| Crystal | Space group | Functional | Result |
|---|---|---|---|
| monoclinic ordered BaMgSi0.25Ge0.75 | Pm | r²SCAN | cell volume V 338.7 Å³; number of atoms in the cell 12 |
| cubic CaTiO3 | - | r²SCAN | cell volume V (5 atoms) 57.15 Å³ |